Simulation summary

Crystal & Space group & Case & Functional & Surface ionization energy [eV] \\
\hline
Cu2ZnSiS4 & Pmn21 & (110) surface, ending in ZnS over CuS, from the bulk band edges & r2SCAN meta-GGA & 4.99 \\